Simulation summary

## Ba₂LaTaO₆ (C2/m), La_{Ta} center
r²SCAN with HSE06 band edges results
remark: further charges may be stable
emission width at 300 K (electron capture at charge -1): 0.43 eV

## SrCaMgSbAs (Cmc21), Sb vacancy
r²SCAN+rVV10 with HSE06 band edges results
emission width at 300 K (electron capture at charge +2): 0.31 eV

## cation-ordered rock-salt lithium orthoniobate, Nb_{Li} center
DD-RSH-CAM results
emission width at 300 K (hole capture at charge +3): 0.81 eV

## 2H-silicon carbide, v_{C} center
DD-RSH-CAM results
remark: further charges may be stable
emission width at 300 K (hole capture at charge +1): 0.43 eV

## BaTi5O11 (P21/c), interstitial Ti
HSE06 results
emission width at 300 K (hole capture at charge +3): 0.74 eV

## HP2-silicon disulfide (P2₁/c), P_{S} center, crystallographic site 4e, x/a = 0.41, y/b = 0.14, z/c = 0.58
r²SCAN with HSE06 band edges results
emission width at 300 K (hole capture at charge -1): 0.39 eV

## rock-salt MgS (Fm-3m), N on S's site
r²SCAN with HSE06 band edges results
emission width at 300 K (electron capture at charge 0): 0.60 eV

## BaWO4 (P21/c), Ta on W's site, site 4e at 0.01 0.16 0.42
r²SCAN with HSE06 band edges results
remark: further charges may be stable
emission width at 300 K (electron capture at charge 0): 0.70 eV